Calculated properties

When Sr2Sb2O2S3 (C2/m) is calculated with r2SCAN+rVV10, the net magnetization is 0.00 μB/atom.

When cubic RuTe2 is calculated with r2SCAN+rVV10, the net magnetization is 0.00 μB/atom.

When SbOBr (P4/nmm) is calculated with vdW-DF3-opt2, the net magnetization is 0.00 μB/atom.

When Na2Mn2As2O7(AsO4) (C2) is calculated with PBE+U, the net magnetization is 0.50 μB/atom.

We ran DFT-r2SCAN on Pd5Al3 (Pbam) and found that its net magnetization is 0.00 μB/atom.

We ran DFT-HSE06 on Fe2OCl4 (C2/m) and found that its net magnetization is 0.00 μB/atom.

We ran DFT-r2SCAN on BeO (Pnma) and found that its net magnetization is 0.00 μB/atom.

We ran DFT-PBEsol on NiHg (Pm-3m) and found that its net magnetization is 0.00 μB/atom.